{"compound": "Ge₄MgNi₃Sr₂", "space_group": "P4̄m2", "method": "r2SCAN", "interband ε2 (3 eV)": 6.3, "interband ε2 (5 eV)": 6.7}
{"compound": "La2NiRh3Sb4", "space_group": "P-4m2", "method": "r2SCAN", "interband ε2 (0.5 eV)": 59, "interband ε2 (0.75 eV)": 32, "interband ε2 (1 eV)": 24, "interband ε2 (1.25 eV)": 19, "interband ε2 (1.5 eV)": 14, "interband ε2 (2 eV)": 13}
{"compound": "Sc6CBi2", "space_group": "Fm-3m", "method": "r2SCAN", "interband ε2 (0.5 eV)": 69, "interband ε2 (0.75 eV)": 37, "interband ε2 (1 eV)": 21, "interband ε2 (1.25 eV)": 16, "interband ε2 (1.5 eV)": 13, "interband ε2 (2 eV)": 10}
{"compound": "AgAuNb", "space_group": "P4/nmm", "method": "r2SCAN", "interband ε2 (0.5 eV)": 73, "interband ε2 (0.75 eV)": 58, "interband ε2 (1 eV)": 62, "interband ε2 (1.25 eV)": 44, "interband ε2 (1.5 eV)": 30, "interband ε2 (2 eV)": 23}
{"compound": "Pd8CuSb2", "space_group": "Immm", "method": "r2SCAN", "interband ε2 (3 eV)": 10, "interband ε2 (5 eV)": 5.7}
{"compound": "Al₅HfTi₂", "space_group": "I4/mmm", "method": "r2SCAN", "interband ε2 (0.5 eV)": 41, "interband ε2 (0.75 eV)": 24, "interband ε2 (1 eV)": 24, "interband ε2 (1.25 eV)": 33, "interband ε2 (1.5 eV)": 31, "interband ε2 (2 eV)": 27}
{"compound": "HfNiCuAl", "space_group": "F-43m", "method": "r2SCAN", "interband ε2 (0.5 eV)": 4.5, "interband ε2 (0.75 eV)": 44, "interband ε2 (1 eV)": 44, "interband ε2 (1.25 eV)": 31, "interband ε2 (1.5 eV)": 24, "interband ε2 (2 eV)": 12}
{"compound": "YAgIn2", "space_group": "I4/mmm", "method": "r2SCAN", "interband ε2 (3 eV)": 11, "interband ε2 (5 eV)": 6.3}